Simulation summary

| formula | symmetry | method | remark | top zone-centre optical mode [1/cm] |
|---|---|---|---|---|
| Sc5CoGa4 | P4/mmm, No. 123 | SevenNet-0 (machine-learned potential) | without LO-TO splitting | 206 |